DFT results

formula & space group & case & functional & remark & largest ratio of power factor to scattering time at 300 K [×10¹⁰ W/(m K² s)] & largest ratio of power factor to scattering time at 600 K [×10¹⁰ W/(m K² s)] & largest ratio of power factor to scattering time at 900 K [×10¹⁰ W/(m K² s)] \\
\hline
C$_{3}$Cu$_{2}$S$_{3}$ & P-1 & conduction electrons & r²SCAN + spin-orbit coupling & The undoped crystal's own electrons and holes change the coefficient by 10 μV/K or more up to 10²¹ per cm³ at 300 K, up to 10²¹ at 600 K and up to 10²¹ at 900 K, and the second set's often at heavier doping and lower temperature too. Those values hang on the overlap, and on giving electrons and holes the same relaxation time. r2SCAN can close a real gap. HSE06 gives these bands no gap & 2.7 & 7.7 & 11 \\
SnHPO3 & Cc & electrons & r²SCAN + spin-orbit coupling & - & 16 & 37 & 52 \\
O$_{5}$Ta$_{2}$ & Cm & holes & HSE06 + spin-orbit coupling & - & 15 & 24 & 28 \\
B$_{2}$Ba$_{2}$CaO$_{6}$ & C2/m & holes & HSE06 + spin-orbit coupling & - & 14 & 26 & 28 \\